r2SCAN meta-GGA gives cubic GaNiPd2 in Fm-3m, #225 a plasma energy ħω_p of 4.42 eV, a √⟨v_F²⟩ of 4.06 ×10⁵ m/s and a figure of merit ρ0λ of 10.8 ×10⁻¹⁶ Ω m².
Boltzmann equation in r²SCAN+U gives rhombohedral PtNiO3 in R-3, #148 (temperature: 300) (remark: without scattering by spins) an isotropically averaged lattice contribution to the thermal conductivity at room temperature (DFT+U, r2SCAN functional) of 26.2 W/(m·K), a lowest directional κL at room temperature (r2SCAN+U, phonon BTE) of 18.83 W/(m·K) and a κ_lat anisotropy ratio (max/min) at room temperature from BTE calculations using r2SCAN with a Hubbard U correction of 1.59.
r2SCAN meta-GGA predicts that orthorhombic Ga6PtRh5 in Immm, #71 has an average interband contribution to Im(ε) in the 800–2500 nm range of 14.
DFT-LDA predicts that rhombohedral WTe3Se8 in R-3m, #166 (remark: doubtful: the average over energy may be far from the value at the Fermi level itself, and can even change the other way) has an average DOS within approximately ±0.4 eV of the Fermi level of 0.361 states/eV per atom.
HSE06+SOC gives n-type carriers in cubic spinel In2ZnO4 a maximum power factor per unit relaxation time (PF/τ) at room temperature of 2.0 ×10¹⁰ W/(m K² s), a maximum power factor per unit relaxation time (PF/τ) at 600 K of 5.6 ×10¹⁰ W/(m K² s) and a maximum power factor per unit relaxation time (PF/τ) at 900 K of 10 ×10¹⁰ W/(m K² s).
r²SCAN+U+rVV10 gives CsZn2CrI8 in R-3 an energy above the hull (EAH) of 55 meV/atom, a mass density of 4.99 g/cm^3 and a formation enthalpy with spin-orbit coupling of -0.771 eV atom⁻¹.
r²SCAN+rVV10 with HSE06 band edges predicts that an O_As center in chalcopyrite In0.5Ga0.5As (remark: further charges may be stable) has a trap level Et − Ev (1+/1-) of 0.63 eV and a trap depth Ec − Et (1+/1-) of 0.23 eV.
r²SCAN+rVV10 gives LiTl3O2 in C2/m an EFG tensor eigenvalue Vzz for Li of 0.055 ×10²¹ V/m², a η of the EFG at Li of 0.73, a size of the Li NMR quadrupolar coupling CQ of 0.053 MHz and a highest Li NQR frequency of 0.029 MHz.
r²SCAN+SOC gives n-type carriers in 6H-perovskite MgBa3Sb2O9 a thermoelectric power at 600 K and a carrier density of 1e+18 cm⁻³ of -473 μV K⁻¹, a thermoelectric power at 600 K and a carrier density of 1e+19 cm⁻³ of -278 μV K⁻¹ and a thermoelectric power at 600 K and a carrier density of 1e+20 cm⁻³ of -111 μV K⁻¹.
r2SCAN meta-GGA predicts that cubic ordered Mg0.5Zn0.5Pt3 in Fm-3m, #225 (-2.4% (111) biaxial strain) has a volume per atom of 14.5 Å3/atom.
r²SCAN with HSE06 band edges gives a F_O center in rhombohedral PbLi8O6 in R-3, #148 (Δμ at the growth limit of lowest defect ΔHf) a ΔEf(q = +1) with the Fermi energy at the VBM of -1.47 eV, a ΔEf(q = 0) with the Fermi energy at the VBM of 1.74 eV and a ΔEf(q = -1) with the Fermi energy at the VBM of 5.14 eV.
r²SCAN+D3 gives amorphous Ge–Si–As–Te (17 at.% Ge, 20 at.% Si, 5 at.% As and 58 at.% Te) (remark: a learned potential made the glass) an energy of formation of 0.039 eV atom⁻¹.
EV93 predicts that LaTaO4 in I41/amd has an average electron effective mass of 1.59 mₑ.
HSE06 hybrid DFT gives orthorhombic Nb3NaO8 in Pmmn, #59 a calculated lowest direct bandgap of 4.39 eV, a mass density of 4.17 g/cm^3 and an energy relative to competing phases of -4 meV/atom.
DFT (PBEsol) gives cubic AlNiMoTa in F-43m, #216 (uniaxially strained by -0.75% along [001]) a volume per atom of 14.4 Å3/atom.
r2SCAN meta-GGA predicts that hexagonal Nb3K2Se6 in P63/mcm, #193 has a magnetic moment per atom of 0.00 Bohr magnetons per atom.